DFT results

Compound	Space group	Method	Result
NaAg2Al3O6	C2/m	MACE-MPA-0 (machine-learned potential)	cell volume 256.2 Å³; number of formula units Z 2
Au-Ag compound AuAg4	Immm, No. 71	r²SCAN+rVV10	cell volume (10 atoms) 169.7 Å³
HfGa2Al	I4/mmm	r²SCAN+SOC	unit cell volume (Z = 2) 133.5 Å³
cobalt indium oxide CoInO4	P21/c, No. 14	SevenNet-l3i5 (machine-learned potential)	cell volume (Z = 2) 138.4 Å³; volume per atom 11.54 Å³
yttrium ruthenium oxide Y3RuO7	C2221, No. 20	r2SCAN meta-GGA	unit cell volume 568.0 Å³; number of formula units Z 4
GeO8Pb2Si	C2/m, No. 12	vdW-DF-C09	volume of the unit cell 276.2 Å³; number of formula units Z 2
Fe-Pt-Ni compound Fe5Pt4Ni	P4/mmm, No. 123	r2SCAN meta-GGA	conventional cell volume 134.1 Å³; number of formula units Z 1
GaGeO2	R-3m, No. 166	r2SCAN meta-GGA	cell volume V (hexagonal axes, 12 atoms) 141.7 Å³; volume per atom 11.81 Å³
In4P2AsSb	R3m	r2SCAN meta-GGA	unit cell volume (hexagonal axes) 688.6 Å³; number of formula units Z 3
B6S	R-3m, No. 166	r2SCAN meta-GGA	cell volume V (hexagonal axes, 42 atoms) 373.0 Å³; volume per atom 8.880 Å³
Mg-Bi compound Mg5Bi	P-62m, No. 189	PET-OMat-S (machine-learned potential)	unit cell volume (6 atoms) 146.6 Å³
Zr-Nb-Al compound ZrNb2Al4	I4/mmm, No. 139	SevenNet-0 (machine-learned potential)	unit-cell volume 252.1 Å³; number of atoms in the cell 14